First-principles data

orthorhombic MgHF (space group Pmn21); LAK; reciprocal of the direction-averaged inverse hole effective mass: 1.389 m₀; median optical excitation energy: 9.966 eV
ZnSc4As4S (space group R3m); r²SCAN; reciprocal of the direction-averaged inverse hole effective mass: 2.138 m₀
tetragonal LiAu2SbS4 (space group I-4); r²SCAN (remark: doubtful: the gap is so narrow that the bands may be inverted); reciprocal of the direction-averaged inverse hole effective mass: 0.214 m₀
tetragonal Hg2SiSe4 (space group I-4); PBEsol; reciprocal of the direction-averaged inverse hole effective mass: 0.682 m₀; shear modulus (VRH average): 18.35 GPa; Hill-averaged Young's modulus: 46.89 GPa; stiffness matrix element C11: 57.23 GPa; stiffness matrix element C12: 35.40 GPa; stiffness matrix element C13: 24.32 GPa
trigonal Na2BaS2 (space group P-3m1); PBEsol; reciprocal of the direction-averaged inverse hole effective mass: 0.920 m₀; shear modulus (VRH average): 21.45 GPa; Hill-averaged Young's modulus: 53.92 GPa; stiffness matrix element C11: 64.70 GPa; stiffness matrix element C12: 22.33 GPa
monoclinic SnPbBiSbO4Cl2 (space group Cm), 2 + 2 superlattice; PBEsol (remark: doubtful); reciprocal of the direction-averaged inverse hole effective mass: 1.232 m₀
tetragonal Al4SnSiSe2 (space group I-4); HSE03; reciprocal of the direction-averaged inverse hole effective mass: 0.482 m₀; mixing enthalpy with respect to I-42d Al2SiSe and I-42d Al2SnSe: 12.18 meV/atom
tetragonal Na5PO4Te (space group P4/nmm); mBJ (remark: doubtful); reciprocal of the direction-averaged inverse hole effective mass: 2.788 m₀
rhombohedral MgSc2SiO6 (space group R-3); HSE06 (remark: doubtful); reciprocal of the direction-averaged inverse hole effective mass: 1.053 m₀
trigonal MgPb2Zn3Te6 (space group P3m1), on the lattice of MgHg2Zn3Te6; HLE16; reciprocal of the direction-averaged inverse hole effective mass: 0.613 m₀
monoclinic CsKPdI3Cl (space group Pm); HISS; reciprocal of the direction-averaged inverse hole effective mass: 0.942 m₀; shear modulus (VRH average): 4.76 GPa; Hill-averaged Young's modulus: 12.13 GPa; maximum zone-centre vibrational frequency of the computational cell: 277.4 1/cm; mixing enthalpy with respect to Pmmm CsKPdCl4 and Pmmm CsKPdI4: 6.307 meV/atom; polycrystalline Poisson's ratio ν (Hill average): 0.274
Hf2Zr3S7Se3 (space group Cm), sheet, 2 layers; r²SCAN+rVV10; reciprocal of the direction-averaged inverse hole effective mass: 0.244 m₀